Computed values

Task: estimate the r2SCAN result for C54-TiSi2(010) contact on Si(001) with Ga_Si at the interface (0.67×10¹⁴ per cm²) (remark: an idealized interface; this method failed its lab check).
Answer: change in the conduction-band Schottky barrier with dopant segregation (doped − undoped) 0.01 eV

Task: estimate the r2SCAN result for germanium replacing gallium at the TiN(111)-on-GaN(10-10) interface (3.03×10¹⁴ per cm²) (remark: a nearly equal site gives another shift; a lone dopant may differ; an idealized interface; this method failed its lab check on Si and Ge).
Answer: change in the conduction-band Schottky barrier with dopant segregation (doped − undoped) -0.29 eV

Task: estimate the r2SCAN result for Ge_Si at the ScSi(010)/Si(001) interface (1.69×10¹⁴ per cm²) (remark: the Fermi level reaches a band edge; an idealized interface; this method failed its lab check).
Answer: change in the conduction-band Schottky barrier with dopant segregation (doped − undoped) 0.00 eV

Q: What does r2SCAN give for Ga_Ge at the NiGe(010)/Ge(001) interface (1.55×10¹⁴ per cm²) (remark: the Fermi level reaches a band edge; an idealized interface; this method failed its lab check)?
A: The change in the conduction-band Schottky barrier with dopant segregation (doped − undoped) is 0.01 eV.

Q: What does HSE06 give for B_Si at the WSi2(110)/Si(111) interface (1.95×10¹⁴ per cm²) (remark: a lone dopant may differ; an idealized interface; the same calculation in r2SCAN failed its lab check)?
A: The change in the conduction-band Schottky barrier with dopant segregation (doped − undoped) is 0.51 eV.

Task: estimate the r2SCAN result for In substituting for Ge or Si at the Ti5Si3(0001)/Si0.5Ge0.5(111) interface (1.88×10¹⁴ per cm²) (remark: another sort of site lies lower; an idealized interface; this method failed its lab check).
Answer: change in the conduction-band Schottky barrier with dopant segregation (doped − undoped) 0.06 eV

Task: estimate the r2SCAN result for C54-TiSi2(111) contact on Si(001) with Sb_Si at the interface (0.56×10¹⁴ per cm²) (remark: an idealized interface; this method failed its lab check).
Answer: change in the conduction-band Schottky barrier with dopant segregation (doped − undoped) 0.00 eV

Task: estimate the HSE06 result for Si in place of Ge at the interface of NiGe(010) on Ge(001) (1.55×10¹⁴ per cm²) (remark: a coarse k-mesh; an idealized interface; the same calculation in r2SCAN failed its lab check).
Answer: change in the conduction-band Schottky barrier with dopant segregation (doped − undoped) 0.00 eV